Calculated properties

With a hydrogen-like model (on r2SCAN's band mass), we obtain for a Ga interstitial (Gaᵢ) in Sr₂Ga₂O₅ in Pbca (remark: a hydrogen-like estimate) a donor energy level below the bottom of the conduction band of 0.04 eV.

Calculations on H in an interstitial position (Hᵢ) in zinc-blende GeSi with r2SCAN, against HSE06's band edges yield a donor energy level below the bottom of the conduction band of 0.63 eV, a defect acceptor level above the valence band edge of 0.47 eV, a min(ET − EV, EC − ET) for the deepest defect level of 0.47 eV and a H⁺ interstitial formation energy at the valence band edge of 1.72 eV.

With r2SCAN+rVV10, against HSE06's band edges, we obtain for H in an interstitial position (Hᵢ) in Cu₃Be₂B₃Te₈ in P4̄ a donor energy level below the bottom of the conduction band of 1.66 eV, a defect acceptor level above the valence band edge of 0.09 eV, a min(ET − EV, EC − ET) for the deepest defect level of 0.09 eV and a H⁺ interstitial formation energy at the valence band edge of 1.73 eV.

With r2SCAN+rVV10, against HSE06's band edges, we obtain for P substituting for Ge (P_Ge) in high-temperature germanium(IV) sulfide a donor energy level below the bottom of the conduction band of 1.24 eV, a defect acceptor level above the valence band edge of 2.57 eV and a min(ET − EV, EC − ET) for the deepest defect level of 1.24 eV.

With r2SCAN, against HSE06's band edges, we obtain for Na in an interstitial position (Naᵢ) in BeGa₂SiN₄ in I4̄ a donor energy level below the bottom of the conduction band of 0.43 eV and a min(ET − EV, EC − ET) for the deepest defect level of 0.43 eV.